When Pnma SrCO3(100) on P63/mmc BN(0001) is calculated with r2SCAN+rVV10 with HSE06 band edges, the hole barrier from the film into the substrate is -0.60 eV and the electron barrier from the substrate into the film is 0.29 eV.
We ran r2SCAN+rVV10 with HSE06 band edges on BaF2 (110) grown on MgSiAs2 (001) and found that its hole barrier from the film into the substrate is -4.22 eV and its electron barrier from the substrate into the film is 2.85 eV.
When SrBi2O4 (100) grown on AlSb (110) is calculated with r2SCAN+rVV10 with HSE06 band edges, the hole barrier from the film into the substrate is -3.34 eV and the electron barrier from the substrate into the film is -1.36 eV.
When Rb2TeCl6 (111) grown on Ge (111) is calculated with r2SCAN+rVV10 with HSE06 band edges, the hole barrier from the film into the substrate is -1.98 eV and the electron barrier from the substrate into the film is 0.425 eV.
We ran r2SCAN+rVV10 with HSE06 band edges on GdNbO4 (010) grown on 4H SiC (11-20) (remark: 4f levels left out) and found that its hole barrier from the film into the substrate is -2.70 eV and its electron barrier from the substrate into the film is -0.653 eV.
We ran r2SCAN+rVV10 with HSE06 band edges on Y2Si2O7 (110) grown on InSbS3 (001) and found that its hole barrier from the film into the substrate is -1.64 eV and its electron barrier from the substrate into the film is 2.83 eV.
We ran r2SCAN+rVV10 with HSE06 band edges on OsP2 (101) grown on CsCl (110), fit 3 and found that its hole barrier from the film into the substrate is 2.59 eV and its electron barrier from the substrate into the film is -2.62 eV.
We ran r2SCAN+rVV10 with HSE06 band edges on CaO (100) grown on Na2PtO2 (001) and found that its hole barrier from the film into the substrate is -1.00 eV and its electron barrier from the substrate into the film is 1.12 eV.
We ran HSE06 on CdSnP2 (100) grown on CuAlTe2 (001), fit 2 (remark: not checked against measurements) and found that its hole barrier from the film into the substrate is -0.75 eV and its electron barrier from the substrate into the film is -1.65 eV.
We ran r2SCAN+rVV10 with HSE06 band edges on ZnP2 (001) grown on LiC (101), fit 2 and found that its hole barrier from the film into the substrate is 2.63 eV and its electron barrier from the substrate into the film is 0.114 eV.
When ZnSe (100) grown on AlSb (110) is calculated with r2SCAN+rVV10 with HSE06 band edges, the hole barrier from the film into the substrate is -1.04 eV and the electron barrier from the substrate into the film is -0.25 eV.
When KLaO2 (10-14) grown on CuInS2 (110) is calculated with r2SCAN+rVV10 with HSE06 band edges, the hole barrier from the film into the substrate is -0.720 eV and the electron barrier from the substrate into the film is 3.22 eV.